DFT results

Task: estimate the rev-vdW-DF2 result for a two-dimensional (2D) nanosheet of ordered In₀.₇₅Ga₀.₂₅Se [Pm, #6] (2-layer-thick film) (remark: doubtful).
Answer: surface electron affinity χ 4.98 eV

Task: estimate the HSE06 result for the (10-10) surface of K3P [P63/mmc] (ending in half a plane of K over K2P, from the bulk band edges).
Answer: surface electron affinity χ 1.32 eV

Task: estimate the r2SCAN+rVV10 result for C₃H₈Cl₅N₂NaO₂Os (100) [P-1, #2] (outermost layer H, subsurface H, C (out of CHN), N (out of HNClO), Cl, C, HClO (out of HNClO), H, HN (out of CHN), C, NaOs and H, from the bulk band edges).
Answer: surface electron affinity χ 4.71 eV

Task: estimate the optB88-vdW result for a sheet of NiS2 [P21/c] (2 layers).
Answer: surface electron affinity χ 4.82 eV

Task: estimate the HSE06 result for BaMn₂As₂ (103) [I4/mmm, #139] (outermost layer Mn, subsurface As, from the bulk band edges).
Answer: surface electron affinity χ 2.93 eV

Task: estimate the HSE06 result for AgSbSe₂F₆ (100) [C2/c, #15] (outermost layer AgF₂, subsurface F, from the bulk band edges).
Answer: surface electron affinity χ 5.70 eV

Q: What does r²SCAN give for BaCa₂V₂O₈ (0001) [R-3, #148] (outermost layer Ca, subsurface 3 O, from the bulk band edges)?
A: The surface electron affinity χ is 1.64 eV.

Q: What does r²SCAN give for melilite-type Ba₂ZnGe₂O₇ (110) (outermost layer Ba, subsurface 2 O, from the bulk band edges)?
A: The surface electron affinity χ is 1.18 eV.